compound & space group & case & functional & atomic volume [Å³ per atom] \\
\hline
HfTiN2O & I4mm & - & DFT (r2SCAN) & 15.7 \\
MgCd3SSe3 & P3m1 & (0001) biaxial strain, ε = -1.5% & r2SCAN+rVV10 & 26.6 \\
Pd4NiCoSn2 & Pmmm & - & hybrid DFT (HSE06) & 15.2 \\
Sc2ZrN3 & I4/mmm & - & DFT (r2SCAN) & 11.6 \\
In2SiSe3 & P-1 & - & r2SCAN+rVV10 & 27.6 \\
Ca2Zn3SeS4 & I-4m2 & - & hybrid DFT (HSE06) & 24.5 \\
tavorite-type vanadium fluorophosphate & - & - & r2SCAN+U & 11.6 \\
NaInHfF6 & P312 & (10-10) biaxial strain, ε = +1% & DFT (r2SCAN) & 18.2 \\
Sr2SI2 & P-3m1 & - & PET-OMat-S+D3(BJ) (machine-learned potential) & 36.2 \\
Pt9Sn2Bi & P4/mmm & - & DFT (r2SCAN) & 16.8 \\
SrInO2(NO2) & P2_1/c & - & DFT (r2SCAN) & 13.9 \\
Y2GaAl2 & C2/m & - & DFT (r2SCAN) & 22.3 \\